Simulation summary

Q: What does HSE06+D3(BJ) give for PdSTaTe3 in #156?
A: The calculated energy gap is 0.0 eV.

Q: What does HSE06+BSE give for H6IrRbSr in #216?
A: The lowest bright exciton energy is 3.627 eV and the refractive index at 589 nm including excitonic effects is 2.074.